DFT results

formula, symmetry, theory, remark, total magnetic moment [μB per formula unit]
tetragonal Tm2InSi2, "P4/mbm, tetragonal", r²SCAN, 4f moments left out, 0.00
NaFeMnO4, Imma, LAK, another spin order may be lower, 2.00
D022 VAl3, "I4/mmm, tetragonal", SCAN, in its own antiferromagnetic order, 0.00
orthorhombic Mn3Ni4Ge4, "Immm, orthorhombic", PBE, -, 9.96
monoclinic Y2NiGe, "P2_1/m, monoclinic", r²SCAN, -, 0.00
hexagonal RhCo, "P-6m2, hexagonal", PBEsol, -, 2.34
cubic CrPdNi4, "F-43m, cubic", PBEsol, not the ground state, 1.54
orthorhombic Ga2TiO2, "P2_12_12, orthorhombic", r²SCAN, the magnetic order is undecided, 0.34
α-NaAlO2, "R-3m, rhombohedral", PBE0, -, 0.00
rhombohedral Li2MnNpO6, "R3, rhombohedral", r²SCAN, -, 4.0
orthorhombic K2LiSbSe2S2, "Fmm2, orthorhombic", r2SCAN+rVV10, -, 0.00
alpha-MnS, Fm-3m, r2SCAN+rVV10, not the ground state, 4.97